DFT results

crystal	space group	system	method	CBM depth below vacuum [eV]
Bi6MgNb3O18	P1	(001) surface, ending in O over O and Nb2O, from the bulk band edges	hybrid DFT (HSE06)	6.3
InF2(111) surface	C2/c	terminated by F over F, from the bulk band edges	hybrid DFT (HSE06)	3.6
SrAu2SnS4	I222	(100) surface, 9.7 Å film	DFT (PBEsol)	4.2
CaZn(CO3)2	R-3	(01-12) surface, ending in half a plane of O over C, O, half a plane of O and CaZn, from the bulk band edges	hybrid DFT (HSE06)	2.2